PBEsol+D3(BJ) gives silver aluminum selenide (#140) (in the NaAlSe2 lattice) a density of states within about 0.2 eV of the Fermi energy of 0.049 states/eV per atom. rVV10 predicts that tin disulfide (#166) (-1.6% biaxial strain parallel to (0001)) has a lowest zone-center optical phonon frequency (negative if imaginary) of 23.89 cm-1. r²SCAN+rVV10 gives Ge2As3P (#25) (temperature: 300) a r2SCAN-BTE phonon thermal conductivity at 300 K, maximised over all directions of 13.97 W/(m·K), a mean κ_lat at 300 K with no phonon–isotope scattering (r2SCAN phonon BTE) of 9.41 W/(m·K), a four-phonon contribution to the total scattering rate of heat-carrying phonons at 300 K (BTE, r2SCAN) of 10.2 %, a thermal-conductivity-weighted median phonon mean free path at 300 K from r2SCAN BTE calculations of 228.9 nm, a BTE-calculated LTC along the a axis at 300 K using r2SCAN of 10.48 W/(m·K) and a lattice thermal conductivity along the b axis at 300 K (BTE, r2SCAN) of 13.97 W/(m·K). HSE06+BSE predicts that C7H3F2As (#11) (at 2 GPa) has a binding energy Eb of the lowest-energy direct exciton of 1.274 eV and a lowest dipole-allowed exciton energy of 2.242 eV. MACE-MPA-0 (machine-learned potential) gives NaBiPb2O6 (P4mm) an E_f of -1.15 eV/atom. LDA predicts that Cu2CdPbS4 (I-42m) has a lowest zone-center optical phonon frequency (negative if imaginary) of 61.08 cm-1. r²SCAN+rVV10 and r²SCAN gives BiAsS3 (Pnma) an αe of 0.995, a polaronic binding energy of a conduction electron of 23 meV, a polaron-renormalized electron effective mass of 0.35 m0 and a mean polar LO phonon energy of 25 meV. GGA-PBEsol predicts that Nb3Ag2 (I4/mmm) has a bulk modulus B of 164 GPa. r²SCAN with HSE06 band edges predicts that substitutional Ti on the Nb site in barium aluminum niobate (#225) has a full width at half maximum of the emission band at 300 K for electron capture at charge 0 of 0.60 eV. r²SCAN+U predicts that SnVO2 (C2/m) has a Fermi-level DOS projected onto Sn 5s orbitals (per eV per Sn atom) of 0.12, a Fermi-level DOS projected onto Sn 5p orbitals (per eV per Sn atom) of 0.20, a Fermi-level DOS projected onto V 3d orbitals (per eV per V atom) of 0.079 and a Fermi-level DOS projected onto O 2p orbitals (per eV per O atom) of 0.031. LDA predicts that CdAsS2Br (#12) has an E_f of -0.57 eV/atom. r²SCAN gives Mn3GeC (#221) (remark: metallic, and in good metals electrons carry most of the heat) a K/μ of 1.61, a longitudinal wave speed cL of 5.29 km/s, a sound velocity vT (shear mode) of 3.08 km/s, a mean sound speed of 3.42 km/s, a T_Debye of 436 K and a minimum lattice thermal conductivity κ_min of 1.2 W/(m·K). r²SCAN predicts that InCu2Pt9 (#123) has a Fermi-level DOS projected onto Pt 5d orbitals (per eV per Pt atom) of 0.85, a Fermi-level DOS projected onto Cu 3d orbitals (per eV per Cu atom) of 0.27, a Fermi-level DOS projected onto In 5s orbitals (per eV per In atom) of 0.17 and a Fermi-level DOS projected onto In 5p orbitals (per eV per In atom) of 0.13. r²SCAN gives AlTc2Ti3 (#227) a density of 6.36 g/cm³, a ΔE vs. competing phases of 264 meV/atom, an E_coh per atom of 5.35 eV/atom and a density of states at the Fermi energy of 1.18 per eV per atom. r²SCAN+rVV10 gives a rhombohedral Ni3Se2(01-12)/perovskite SrBiO3(010) junction (remark: this method failed a lab check: work of separation) an interface separation energy of 1.04 J/m2. r²SCAN predicts that Li2Ge4O9 (Pca21) has a m*_DOS (electrons) of 0.43 m0, a Nc at 300 K of 7e+18 cm⁻³, a CB1–CB2 separation of 0.57 eV, a hole eff. mass of 3.3 m0, a m*_DOS,h of 3.8 m0 and a 300 K effective density of valence-band states NV of 1.9e+20 cm⁻³. r²SCAN+rVV10 with HSE06 band edges gives tetragonal MnO2(100) on top of cubic InP(110) a valence-band offset (MnO2 minus InP) of -1.19 eV and a conduction-band offset (MnO2 minus InP) of -0.794 eV. r²SCAN gives Fe2CrB4 (#71) a CIELAB lightness of 75, a CIELAB red-green coordinate a* of 2, a b* of 1 and a C* value in CIELAB color space of 3. r²SCAN-L gives BaIr2BAs (I4mm) a density of states within about 0.2 eV of the Fermi energy of 0.301 states/eV per atom. r²SCAN predicts that ZnNi3Co (#11) has a shortest Co–Ni distance of 2.41 Å, a shortest Ni–Ni bond length of 2.44 Å and a shortest Ni–Zn distance of 2.46 Å. r²SCAN gives Pt2Pd8Mo (#2) a volume of 14.9 Å^3/atom. r²SCAN predicts that Ga2SrSb2O7 (#155) has a m*_DOS (electrons) of 3.5 m0, a Nc at 300 K of 1.7e+20 cm⁻³, a CB1–CB2 separation of 1.15 eV, a hole eff. mass of 2.3 m0, a m*_DOS,h of 2.6 m0 and a 300 K effective density of valence-band states NV of 1e+20 cm⁻³. HSE gives the complex formed by substitutional Ga on the Zr site and substitutional Ti on the Zr site in m-zirconia (remark: the host may rearrange around Ga_Zr–Ti_Zr(+2); the host may rearrange around Ga_Zr(+2); the host may rearrange around Ti_Zr(+2); a level of Ga_Zr–Ti_Zr may be missing) a pair binding energy (Fermi level at the host's own trapped hole's level, positive means attraction) of 0.09 eV. r²SCAN+rVV10 gives Pa2LaNa3Te6 (#12) a Pa spin moment magnitude (with SOC) of 1.33 μ_B.